B2 YRh by PBEsol+DMFT => electronic heat capacity coefficient γ 2.686 mJ/(mol K²)